DFT results

compound; space group; system; theory; remark; result
rhombohedral perovskite lanthanum chromium oxide; -; -3% (10-10) biaxial strain; GGA-PBEsol; doubtful; hole mass (harmonic mean over directions) 5.409 m_e
Al2Mg2Te2S3; P-3m1, #164; at T = 300 K; r²SCAN+rVV10; -; "lattice thermal conductivity (a) 5.2 W/(m K); lattice thermal conductivity (b) 5.2 W/(m K); lattice thermal conductivity (c) 0.86 W/(m K)"
La5In2Ga; Pbam; -; r²SCAN; -; bulk modulus 43 GPa
In2CuLiTe4; I-4, #82; -; HSE; -; calculated least direct gap 1.52 eV
ordered Ta0.5Nb0.5W0.5Mo0.5; F-43m, #216; +1.5% uniaxial strain parallel to [001]; SevenNet-l3i5 (machine-learned potential); -; volume 17.1 Å³ per atom
KGeAsTe3; P21/m, #11; -; r²SCAN+rVV10; -; "energy above hull 46 meV/atom; cohesive energy 2.95 eV/atom; density 4.91 g/cm³; formation energy with spin-orbit coupling -0.353 eV/atom"
Ca2Pd5Au12; R-3m; -; r²SCAN; -; "plasma frequency 4.47 eV; rms Fermi velocity 6.59 ×10⁵ m/s; resistivity times mean free path 17.4 ×10⁻¹⁶ Ω m²; lowest plasma frequency 4.03 eV; highest plasma frequency 5.24 eV; resistivity times mean free path along best axis 13.2 ×10⁻¹⁶ Ω m²"
ordered BeS0.2Te0.8; R3m, #160; -; GGA-PBEsol; without LO-TO splitting; top optical phonon 592 cm⁻¹
difluorophenol; P212121, #19; -; r²SCAN+rVV10; -; "energy above hull 293 meV/atom; cohesive energy 5.13 eV/atom; density 1.72 g/cm³"
I41md NbP(001) on Pca21 HfO2(100); -; -; r²SCAN+rVV10 with HSE06 band edges; this method failed a lab check: a barrier's change between two metals on one substrate; "electron barrier 1.81 eV; hole barrier 4.23 eV"
BaLaMg6; Amm2; -; r²SCAN; -; "field gradient Vzz (Ba) -2.24 ×10²¹ V/m²; field gradient's asymmetry (Ba) 0.23; quadrupole coupling size (Ba) 12.8 MHz; highest NQR line (Ba) 6.45 MHz; field gradient Vzz (La) 4.49 ×10²¹ V/m²; field gradient's asymmetry (La) 0.41"
Sn6GaCa7KTe7O42; P3, #143; -; r²SCAN+U, scaled to measurement; -; energy of Mn²⁺'s emission from r2SCAN+U 1.85 eV
Sn2Ni5Ru; I4/mmm, #139; -; GGA-PBEsol; without LO-TO splitting; top optical phonon 286 cm⁻¹
SnPt6Fe; P4/mmm, #123; -; r²SCAN; -; states at the Fermi level 0.49 per eV per atom
Ba2ErCu4O8; Cmmm; -; HSE; 4f moments left out; sizes of the largest moments within atomic spheres (Cu) 0.68 μB
RhZnF6; P3, #143; -; r²SCAN; doubtful; net moment 0.12 μB per atom
Y2O3 glass; -; S(O) defect; HSE; "this method failed its lab check; a learned potential made the glass"; "standard deviation over sites of the transition level above valence band (+2/+1) 0.40 eV; standard deviation over sites of the transition level above valence band (+1/0) 0.32 eV; standard deviation over sites of the transition level above valence band (+2/0) 0.23 eV"
GaLuO3; R32, #155; -; LDA (VWN); -; hole mass (harmonic mean over directions) 1.970 m_e
Ir4LaB4; P42/n, #86; p-type conduction; r²SCAN+SOC; The undoped crystal's own electrons and holes change the coefficient by 10 μV/K or more up to 10²¹ per cm³ at 300 K, up to 10²¹ at 600 K and up to 10²¹ at 900 K, and the second set's often at heavier doping and lower temperature too. Those values, of which some even have their sign reversed, hang on the overlap, and on giving electrons and holes the same relaxation time. r2SCAN can close a real gap. HSE06 gives these bands no gap; "Seebeck coefficient at 600 K (doping 1e+18 per cm³) 8 μV/K; Seebeck coefficient at 600 K (doping 1e+19 per cm³) 8 μV/K; Seebeck coefficient at 600 K (doping 1e+20 per cm³) 8 μV/K; Seebeck coefficient at 600 K (doping 1e+21 per cm³) 8 μV/K"
Ga3Pd4Sc; R-3m, #166; -; r²SCAN; -; "field gradient Vzz (Sc) -0.44 ×10²¹ V/m²; field gradient's asymmetry (Sc) 0.00; quadrupole coupling size (Sc) 2.35 MHz; highest NQR line (Sc) 0.503 MHz"
SnY5Si2; I4/mcm, #140; Mössbauer signal from 119Sn nuclei; r²SCAN; -; isomer shift against CaSnO3 or SnO2 (Sn) 1.69 mm/s
ThPdAl; P-62m; -; r²SCAN; -; "plasma frequency 2.97 eV; rms Fermi velocity 3.95 ×10⁵ m/s; resistivity times mean free path 24.1 ×10⁻¹⁶ Ω m²; lowest plasma frequency 2.43 eV; highest plasma frequency 3.83 eV; resistivity times mean free path along best axis 14.3 ×10⁻¹⁶ Ω m²"
C28H26FeN4O18; P-1, #2; -; r²SCAN+rVV10; -; spin polarisation of current -97 %
AlZn2Zr2; P4/mbm, #127; -; r²SCAN; -; "nearest neighbours (Zn–Zn) 2.45 Å; nearest neighbours (Zn–Al) 2.59 Å; nearest neighbours (Zr–Zn) 2.79 Å"